DFT results

cubic YOF(110) slab (F-43m, no. 216), top layer YOF, then YOF, from the bulk band edges by HSE06 -> valence band maximum below the vacuum level 6.61 eV
cubic ThRu3C (Pm-3m, no. 221) by r2SCAN -> plasma frequency 4.75 eV, root-mean-square Fermi velocity 5.83 ×10⁵ m/s, interconnect figure of merit ρλ 13.5 ×10⁻¹⁶ Ω m²
hexagonal HoAgSn (P63mc, no. 186) by r2SCAN -> L* value 79, CIELAB a* -1, CIE b* 8, chroma (C*_ab) 8
MnP-type ZrTe (Pnma, no. 62) by r2SCAN -> room-temperature resistivity 81.0 μΩ-cm
tetragonal NiGa2O4 (P4122, no. 91) by r2SCAN+U -> Ni c-axis RMS displacement at 298 K 0.061 angstrom, r.m.s. amplitude of thermal vibration of Ni transverse to the c-axis at T = 298 K 0.060 angstrom, Ga c-axis RMS displacement at 298 K 0.059 angstrom, r.m.s. amplitude of thermal vibration of Ga transverse to the c-axis at T = 298 K 0.059 angstrom, O c-axis RMS displacement at 298 K 0.067 angstrom, r.m.s. amplitude of thermal vibration of O transverse to the c-axis at T = 298 K 0.066 angstrom
Sr2Bi (I4/mmm), holes by r2SCAN + SOC (remark: The undoped crystal's own electrons and holes change the coefficient by 10 μV/K or more up to 10²⁰ per cm³ at 300 K, up to 10²¹ at 600 K and up to 10²¹ at 900 K, and the second set's often at heavier doping and lower temperature too. Those values, of which some even have their sign reversed, hang on the overlap, and on giving electrons and holes the same relaxation time. r2SCAN can close a real gap. HSE06 gives these bands no gap) -> thermoelectric power (TEP) at 300 K with doping of 1e+19 per cubic centimetre 11 μV K⁻¹, thermoelectric power (TEP) at 300 K with doping of 1e+20 per cubic centimetre 25 μV K⁻¹, thermoelectric power (TEP) at 300 K with doping of 1e+21 per cubic centimetre 9 μV K⁻¹
tetragonal KNaSmTaO5 (P4/nmm, no. 129), F_O center, site 8j at 0.02 0.02 0.67 by r2SCAN with HSE06 band edges (remark: further charges may be stable) -> unpaired electron count at charge +1 0.00, unpaired electron count at charge 0 1
cubic BaZrO3(210) slab, top layer ZrO2, then BaO, from the bulk band edges by r2SCAN -> valence band maximum below the vacuum level 5.40 eV
orthorhombic Zr5Rh2In4 (Pbam, no. 55) by r2SCAN -> 4d orbital population per Zr atom (occupied states) 3.0, centre of gravity of the occupied Zr 4d states with respect to the Fermi energy -2.21 eV, 4d orbital population per Rh atom (occupied states) 8.3, centre of gravity of the occupied Rh 4d states with respect to the Fermi energy -3.24 eV, 5s orbital population per In atom (occupied states) 1.1, centre of gravity of the occupied In 5s states with respect to the Fermi energy -6.33 eV
monoclinic RbH2Cl3 (C2/c, no. 15) by r2SCAN -> electron effective mass for density of states calculations 0.44 m₀, effective density of states in the conduction band at 300 K 7.3e+18 cm^-3, gap to the next-higher conduction band 1.16 eV, m_h* 3.9 m₀, valence-band density-of-states effective mass 7.9 m₀, effective density of states in the valence band at 300 K 5.6e+20 cm^-3
monoclinic MgHg2Te3(010) slab (Cc, no. 9), 20.6 Å film by HISS -> calculated E_g^dir 1.632 eV
tetragonal LaSb2O4Cl (P4/mmm, no. 123) by HSE06 -> calculated E_g^dir 2.538 eV, directional harmonic mean hole mass ⟨1/m_h*⟩⁻¹ 0.764 m₀
monoclinic K2NpSnSe4 (P2/m, no. 10) by r2SCAN+rVV10 -> principal EFG component V_zz at the Sn site 1.94 ×10²¹ V/m², η_Q(Sn) 0.03
Ba2BiIrO6 (P-1) by r2SCAN -> ΔE_hull 20 meV per atom, cohesive energy E_c 4.96 eV per atom, mass density 8.39 g/cm^3, formation energy per atom including spin-orbit coupling -1.872 eV per atom
Cu3MgFe2O8 (R-3m), at 600 K by r2SCAN+U -> median mean free path of heat-carrying phonons 16 nm, median v_g of heat-carrying phonons 3.7 km s⁻¹, median lifetime of heat-carrying phonons 3.7 ps
tetragonal LaYAu4 (P4/mmm, no. 123) by r2SCAN -> Im ε_inter at ħω = 0.5 eV 26, Im ε_inter at ħω = 0.75 eV 18, Im ε_inter at ħω = 1 eV 19, Im ε_inter at ħω = 1.25 eV 24, Im ε_inter at ħω = 1.5 eV 21, Im ε_inter at ħω = 2 eV 14
CaWO4 (I41/a) by r2SCAN+U -> bulk modulus 85 GPa; vs experiment: bulk modulus = 78 GPa
pyrochlore Y2Pt2O7, negative charge carriers (e⁻) by r2SCAN + SOC -> highest power factor normalised by the relaxation time at 300 K 8.5 ×10¹⁰ W/(m K² s), highest power factor normalised by the relaxation time at 600 K 21 ×10¹⁰ W/(m K² s), highest power factor normalised by the relaxation time at 900 K 32 ×10¹⁰ W/(m K² s)
orthorhombic HfZr2N (Immm, no. 71) by r2SCAN -> G 60.5 GPa, Young's modulus 160 GPa, Poisson ratio 0.32, mass density 8.59 g/cm^3, inverse volume compressibility 146 GPa, elastic anisotropy index Aᵁ 3.6
orthorhombic CaLaAgSeS2 (Pnma, no. 62) by r2SCAN -> volume 23.4 Å³ per atom
monoclinic Zr3NiPd3As4 (Pm, no. 6) by r2SCAN -> 11 component of the elastic stiffness tensor in Voigt notation 190 GPa, 12 component of the elastic stiffness tensor in Voigt notation 101 GPa, 13 component of the elastic stiffness tensor in Voigt notation 90.2 GPa, 22 component of the elastic stiffness tensor in Voigt notation 201 GPa, 23 component of the elastic stiffness tensor in Voigt notation 107 GPa, 33 component of the elastic stiffness tensor in Voigt notation 248 GPa
indium replacing silicon at the interface between WSi2(110) and Si(001), 1.12×10¹⁴ per cm² by r2SCAN (remark: an idealized interface; this method failed its lab check) -> Schottky barrier height for electrons, φ_Bn 0.53 eV, Schottky barrier height for holes 0.25 eV
AlN glass, N_i center, mean over sites by r2SCAN (remark: the same calculation in HSE06 failed its lab check in oxides; a learned potential made the glass) -> (+1/0) thermodynamic transition level above the valence band edge 0.37 eV, (0/-1) thermodynamic transition level above the valence band edge 0.59 eV, (-1/-2) thermodynamic transition level above the valence band edge 2.11 eV, (-2/-3) thermodynamic transition level above the valence band edge 1.62 eV, (+1/-1) thermodynamic transition level above the valence band edge 0.48 eV, (-1/-3) thermodynamic transition level above the valence band edge 1.87 eV
orthorhombic PtCuAuZn (Pmmm, no. 47) by r2SCAN -> 5d orbital population per Pt atom (occupied states) 9.3, centre of gravity of the occupied Pt 5d states with respect to the Fermi energy -3.28 eV, 3d orbital population per Cu atom (occupied states) 9.8, centre of gravity of the occupied Cu 3d states with respect to the Fermi energy -2.65 eV, 5d orbital population per Au atom (occupied states) 9.7, centre of gravity of the occupied Au 5d states with respect to the Fermi energy -5.15 eV
triclinic C4H3BrO4 (P-1, no. 2) by r2SCAN+rVV10 -> ⟨q_Bader⟩(C) 0.85 e, ⟨q_Bader⟩(H) 0.49 e, ⟨q_Bader⟩(O) -1.23 e, ⟨q_Bader⟩(Br) 0.05 e
cubic Li2O (Fm-3m, no. 225), Mg_Li center, in the growth that favours it most by r2SCAN with HSE06 band edges (remark: further charges may be stable) -> formation energy ΔE_f with the Fermi level at the center of the bandgap 0.28 eV
wurtzite CdSe (P63mc), Si substituting for Se, 1 in 18 by HSE06 -> M_tot per cell 2 μ_B, maximum atom-resolved spin moment 0.369 μ_B
orthorhombic InGa5PSb5 (Pmm2, no. 25) by PET-OMat-S (machine-learned potential) -> volume 29.4 Å³ per atom
tetragonal Ta4W (I4/m, no. 87) by r2SCAN -> volume 17.6 Å³ per atom
orthorhombic Ca7SiN6 (Pbcn, no. 60) by HSE06 -> calculated E_g (direct) 2.88 eV, calculated electronic band gap E_g with SOC included 2.88 eV
trigonal ordered Mg0.8Cd0.2S (P3m1, no. 156) by r2SCAN -> largest electro-optic tensor element r_ij 0.88 pm/V, (n³r)_max 7.28 pm/V, largest n³r divided by the dielectric constant along the field 1.02 pm/V
NaBH4 (P42/nmc), Sr on Na's site, in equilibrium with the phases into which the crystal would decompose by r2SCAN with HSE06 band edges -> formation energy ΔE_f with the Fermi level at the center of the bandgap 0.27 eV